First-principles data

- FeRuP2 [Imm2]: PBEsol+DMFT electronic specific-heat coefficient γ 6.452 mJ/(mol K²)
- Hf2TiN3(100) surface [P21/m], t_film = 5.4 Å: PBEsol+DMFT electronic specific-heat coefficient γ 4.320 mJ/(mol K²)
- Ni7Ge [Fm-3m]: PBEsol+DMFT electronic specific-heat coefficient γ 79.344 mJ/(mol K²)
- CaFePtSi2 [I-4m2]: PBEsol+DMFT electronic specific-heat coefficient γ 6.415 mJ/(mol K²)
- BaSrNb2O6 [Fm-3m]: PBEsol+DMFT electronic specific-heat coefficient γ 8.19 mJ/(mol K²)
- FeAlSn [I4mm], (001)-plane biaxial strain: +2.25%, cell clamped out of plane: PBEsol+DMFT electronic specific-heat coefficient γ 39.42 mJ/(mol K²)
- Cr2Ru3Rh3Hg4 [Pmmm]: PBEsol+DMFT electronic specific-heat coefficient γ 60.55 mJ/(mol K²)
- W4TiN5 [P-6m2]: PBEsol+DMFT electronic specific-heat coefficient γ 10.34 mJ/(mol K²)
- CrFe5Cu2 [I4/mmm]: PBEsol+DMFT electronic specific-heat coefficient γ 97.44 mJ/(mol K²)
- RhCuAl3 [I4mm]: PBEsol+DMFT electronic specific-heat coefficient γ 3.930 mJ/(mol K²)
- NiWP2 [P63/mmc]: PBEsol+DMFT electronic specific-heat coefficient γ 2.424 mJ/(mol K²)
- α-MoB2 [P6/mmm], -0.5% uniaxial strain along [1-100]: PBEsol+DMFT electronic specific-heat coefficient γ 4.080 mJ/(mol K²) [experiment: unstrained MoB2 (phase not stated): Sommerfeld coefficient 3.39 mJ/(mol K²)]